| Compound | Symmetry | Theory | Remark | Result |
|---|---|---|---|---|
| Nb3Rh4Pd2B6 | P1 | r2SCAN | - | volume per atom 11 Å³/atom |
| LiSiON | P3m1 | r2SCAN | - | volume per atom 9 Å³/atom |
| N₃I (iodine azide) | P2₁/m, #11 | r2SCAN | - | ρ_calc 3.01 g/cm3; decomposition energy (negative if stable) 781 meV per atom; atomisation energy per atom 3.14 eV atom⁻¹ |
| BiSBr (bismuth sulfide bromide) | C2/m, #12 | r²SCAN+rVV10 with independent particles and r²SCAN+rVV10's gap, where absorption reaches 1 per μm | by direct transitions alone, 0.49 eV above the indirect gap | photon energy at which the absorption coefficient reaches 1 μm⁻¹ 2.20 eV |